DFT results

At the DFT-r2SCAN level, Heusler LiPd2Ge(1 1 1) (Fm-3m) shows a surface energy σ of 1.0 J m⁻².
According to SOGGA, the (110) surface of SrSbS2I (P21/m) (16.8 Å film) (remark: doubtful: it includes the strain energy of another functional's geometry) has a surface energy σ of 0.2 J m⁻².
According to DFT-r2SCAN, Mn3Ru13(1 2 2) (Amm2) has a surface energy σ of 2.6 J m⁻².
According to r2SCAN+SOC, LaPdZnGe2(1 0 0) (I-4m2) (8.4 Å thick film) has a surface energy σ of 1.3 J m⁻².
At the r2SCAN+rVV10 level, KHC2O4(1 0 -2) (P2_1/c) (O termination above C) shows a surface energy σ of 0.2 J m⁻².
At the r2SCAN+D3(BJ)-ATM level, TaRu3(0001) (P6_3/mmc) (8.7 Å thick film) shows a surface energy σ of 2.6 J m⁻².
According to DFT-r2SCAN, AgCuCdSiSe4(1 1 0) (I-4) has a surface energy σ of 0.5 J m⁻².
At the DFT-r2SCAN level, La3Ge2Cl(1 3 1) (C2/m) shows a surface energy σ of 0.6 J m⁻².
According to DFT-r2SCAN, Pt4Cu3Ge(1 1 4) (I4/mmm) has a surface energy σ of 1.5 J m⁻².
At the r2SCAN+rVV10 level, the (10-17) surface of Sb4Se5S (R-3m) (remark: perhaps lowered by a distortion) shows a surface energy σ of 0.3 J m⁻².
At the DFT-r2SCAN level, Ba2C3(1 0 1) (Pnnm) shows a surface energy σ of 0.5 J m⁻².
According to DFT-r2SCAN, Sc2IrIn8(0 0 1) (P4/mmm) has a surface energy σ of 0.8 J m⁻².
According to DFT-r2SCAN, Fe2Si(01-12) (P-3m1) has a surface energy σ of 2.1 J m⁻².
At the DFT-PBEsol level, Ca2LaSbO6(0 0 1) (P2_1/c) (4.1 Å thick film) shows a surface energy σ of 1.4 J m⁻².
At the DFT-r2SCAN level, TiSiO4(1 1 0) (F-43m) (O termination above TiSiO2) shows a surface energy σ of 1.3 J m⁻².
At the DFT-r2SCAN level, the (001) surface of NaScTi7O16 (Pmm2) shows a surface energy σ of 0.1 J m⁻².